Simulation summary

| Crystal | Space group | System | Method | Result |
|---|---|---|---|---|
| YRh$_2$Ga$_3$ | P6/mmm, hexagonal | - | PET-MAD-S 1.6 (machine-learned potential) | softest optical mode frequency at q = 0 (negative if unstable) 60.23 1/cm |
| MoRu2Ni2 | I4mm | +4.5% shear strain between [001] and [110] | DFT-PBEsol | softest optical mode frequency at q = 0 (negative if unstable) 110.8 1/cm |
| La$_2$AsSe | R-3m, rhombohedral | - | PET-OMAD-S (machine-learned potential) | softest optical mode frequency at q = 0 (negative if unstable) 86.66 1/cm |
| LaNiPdAs$_2$ | I-4m2, tetragonal | - | rev-vdW-DF2 | softest optical mode frequency at q = 0 (negative if unstable) -34.06 1/cm |
| Mg$_2$ZrIn | P4/mmm, tetragonal | - | DFT-HSE06 | softest optical mode frequency at q = 0 (negative if unstable) 133.1 1/cm |
| MnSb2 | I4/mcm | - | DFT-r2SCAN | softest optical mode frequency at q = 0 (negative if unstable) 41.52 1/cm |
| Ti$_2$CoAl$_3$ | R-3m, rhombohedral | - | SevenNet-l3i5 (machine-learned potential) | softest optical mode frequency at q = 0 (negative if unstable) 59.82 1/cm |
| Ga2NP | R3m | -1.5% biaxial strain in the (0001) plane | SevenNet-0 (machine-learned potential) | softest optical mode frequency at q = 0 (negative if unstable) 56.66 1/cm |
| HgGeCl$_6$ | R-3, rhombohedral | - | optB88-vdW | softest optical mode frequency at q = 0 (negative if unstable) 42.80 1/cm |
| TaMo2CN2 | Cm | - | DFT-PBEsol | softest optical mode frequency at q = 0 (negative if unstable) 198.6 1/cm; total EPC strength λ 0.370; conduction-electron mean free path at 300 K 8.316 nm |
| La$_6$Sb$_3$Se$_2$S | C2/m, monoclinic | -1.5% [010] uniaxial strain | DFT-r2SCAN | softest optical mode frequency at q = 0 (negative if unstable) 61.43 1/cm |
| Cu$_2$InGaSe$_4$ | I-42m, tetragonal | - | optB88-vdW | softest optical mode frequency at q = 0 (negative if unstable) 57.41 1/cm |
| WF$_5$ | C2/c, monoclinic | biaxially strained by +2.4% in the (001) plane | r2SCAN+rVV10 | softest optical mode frequency at q = 0 (negative if unstable) 64.30 1/cm |
| ScSeH | P-6m2, hexagonal | - | PET-OMat-S (machine-learned potential) | softest optical mode frequency at q = 0 (negative if unstable) 221.0 1/cm |
| YZn$_3$Al$_2$ | P6/mmm, hexagonal | - | DFT-HSE06 | softest optical mode frequency at q = 0 (negative if unstable) 56.03 1/cm |
| 3R graphite (C) | - | - | r2SCAN+rVV10 | softest optical mode frequency at q = 0 (negative if unstable) 876.9 1/cm |
| CdHg$_3$O$_4$ | Pm, monoclinic | +2% biaxial strain in (010), no Poisson relaxation | PET-MAD-S 1.6+D3(BJ) (machine-learned potential) | softest optical mode frequency at q = 0 (negative if unstable) 39.63 1/cm |
| In3GaN2As2 | Cmm2 | - | DFT-PBEsol | softest optical mode frequency at q = 0 (negative if unstable) 60.55 1/cm |
| Zr$_2$TiMo$_3$N$_6$ | P312, trigonal | - | PET-OMat-S (machine-learned potential) | softest optical mode frequency at q = 0 (negative if unstable) 86.55 1/cm |
| Sc3AlN4 | Pm-3m | at 8 GPa | DFT-PBEsol | softest optical mode frequency at q = 0 (negative if unstable) 114.6 1/cm |
| La$_4$PAsSb$_2$ | P2/m, monoclinic | +1% strain along [001], no Poisson relaxation | DFT-PBEsol | softest optical mode frequency at q = 0 (negative if unstable) 68.15 1/cm |
| Ta2Ti4CN2 | C2 | - | SevenNet-0 (machine-learned potential) | softest optical mode frequency at q = 0 (negative if unstable) 100.9 1/cm |
| Sr$_2$OsGa | R3m, rhombohedral | - | DFT-PBEsol | softest optical mode frequency at q = 0 (negative if unstable) 77.24 1/cm; ρ$_{ab}$ (phonon-limited, 300 K) 26.23 μΩ·cm; phonon resistivity ρ$_{ph}$ parallel to c at T = 300 K 30.37 μΩ·cm; total EPC strength λ 0.250; conduction-electron mean free path at 300 K 8.444 nm |
| AgHg$_2$LuSe$_2$S$_2$ | Cm, monoclinic | - | DFT-r2SCAN | softest optical mode frequency at q = 0 (negative if unstable) 18.16 1/cm |
| TiNb$_2$WN$_4$ | P3m1, trigonal | - | DFT-HSE06 | softest optical mode frequency at q = 0 (negative if unstable) 117.8 1/cm |
| BaSb2B2O7 | R32 | - | SevenNet-l3i5+D3(BJ) (machine-learned potential) | softest optical mode frequency at q = 0 (negative if unstable) 59.35 1/cm |
| Mg$_2$SnGeN$_4$ | I-4, tetragonal | - | PET-MAD-S 1.6 (machine-learned potential) | softest optical mode frequency at q = 0 (negative if unstable) 208.6 1/cm |
| Ga2SnGeSe2 | R3m | - | rVV10 | softest optical mode frequency at q = 0 (negative if unstable) 40.07 1/cm |
| CsK$_2$Cu$_3$As$_2$ | R-3m, rhombohedral | 8 GPa | DFT-r2SCAN | softest optical mode frequency at q = 0 (negative if unstable) 82.97 1/cm |
| BaCrNiAs$_2$ | I-4m2, tetragonal | 12 GPa | DFT-r2SCAN | softest optical mode frequency at q = 0 (negative if unstable) 116.5 1/cm |
| CoCu$_5$ | Cmmm, orthorhombic | - | DFT-HSE06 | softest optical mode frequency at q = 0 (negative if unstable) 149.7 1/cm |
| TiNb2In | P42/mmc | - | DFT-HSE06 | softest optical mode frequency at q = 0 (negative if unstable) 64.58 1/cm |